Calculated properties

According to r2SCAN+rVV10, HgInSI [No. 156] has a DOS effective mass m_d* of the conduction band of 0.17 m₀, a CB effective density of states at room temperature of 1.7e+18 per cm³, an E_CB2 − E_CB1 of 2.85 eV, an effective hole mass of 0.68 m₀, a m_h* (DOS) of 1.9 m₀ and a valence-band effective DOS at room temperature of 6.6e+19 per cm³.

At the r2SCAN level, Li2AgAsO4 [No. 121] shows a DOS effective mass m_d* of the conduction band of 0.40 m₀, a CB effective density of states at room temperature of 6.3e+18 per cm³, an E_CB2 − E_CB1 of 4.11 eV, an effective hole mass of 2.1 m₀, a m_h* (DOS) of 6.5 m₀ and a valence-band effective DOS at room temperature of 4.2e+20 per cm³.

At the r2SCAN+rVV10 level, RbYBe2Cl8 [R-3] shows a DOS effective mass m_d* of the conduction band of 9.0 m₀, a CB effective density of states at room temperature of 6.8e+20 per cm³, an E_CB2 − E_CB1 of 0.00 eV, an effective hole mass of 6.6 m₀, a m_h* (DOS) of 10 m₀ and a valence-band effective DOS at room temperature of 8.3e+20 per cm³.

At the r2SCAN+rVV10 level, C2PCl9 [No. 166] shows a DOS effective mass m_d* of the conduction band of 2.7 m₀, a CB effective density of states at room temperature of 1.1e+20 per cm³, an E_CB2 − E_CB1 of 0.02 eV, an effective hole mass of 5.2 m₀, a m_h* (DOS) of 10 m₀ and a valence-band effective DOS at room temperature of 8.3e+20 per cm³.

According to r2SCAN+rVV10, Ba2BiAlS5 [No. 36] has a DOS effective mass m_d* of the conduction band of 2.1 m₀, a CB effective density of states at room temperature of 7.7e+19 per cm³, an E_CB2 − E_CB1 of 0.00 eV, an effective hole mass of 1.5 m₀, a m_h* (DOS) of 2.5 m₀ and a valence-band effective DOS at room temperature of 1e+20 per cm³.

According to r2SCAN+U, LiCoMnO4 [Imma] has a DOS effective mass m_d* of the conduction band of 3.0 m₀, a CB effective density of states at room temperature of 1.3e+20 per cm³, a separation between the lowest conduction band and the next one of the same spin of 0.00 eV, an effective hole mass of 2.8 m₀, a m_h* (DOS) of 2.8 m₀ and a valence-band effective DOS at room temperature of 1.2e+20 per cm³.

At the r2SCAN+U level, Bi5MnFe4O15 [No. 1] shows a DOS effective mass m_d* of the conduction band of 10 m₀, a CB effective density of states at room temperature of 8.5e+20 per cm³, a separation between the lowest conduction band and the next one of the same spin of 0.63 eV, a separation between E_c↑ and E_c↓ of 0.04 eV, an effective hole mass of 11 m₀ and a m_h* (DOS) of 6.8 m₀.

At the r2SCAN+U level, CsNi(SeO4)2 [No. 148] shows a DOS effective mass m_d* of the conduction band of 9.5 m₀, a CB effective density of states at room temperature of 7.4e+20 per cm³, a separation between the lowest conduction band and the next one of the same spin of 1.96 eV, an effective hole mass of 14 m₀, a m_h* (DOS) of 13 m₀ and a valence-band effective DOS at room temperature of 1.1e+21 per cm³.